DFT results

At the HSE06 level, LiAlS₂O₈ (C2/m) shows a total magnetic moment of 0.00 μB/formula unit.
At the LDA (VWN) level, Mn₂PI (P3m1) shows a total magnetic moment of 0.07 μB/formula unit.
According to r2SCAN, Hf2IrAl3 (P63/mmc) has a total magnetic moment of 1.19 μB/formula unit.
According to r²SCAN+U, Sr₃Rb₂O₄ (P3̄m1) has a total magnetic moment of 0.00 μB/formula unit.
According to r2SCAN, RuTi₇Al₁₆O₄₀ (Fmm2) (remark: the magnetic order is undecided) has a total magnetic moment of 2.00 μB/formula unit.
At the r²SCAN+rVV10 level, NpHF₆ (C2/m) shows a total magnetic moment of 2.0 μB/formula unit.
At the PBEsol level, EuF₂ (Fm3̄m) shows a total magnetic moment of 7.00 μB/formula unit.
At the r2SCAN level, PdSe2I (Pmma) shows a total magnetic moment of 0.00 μB/formula unit.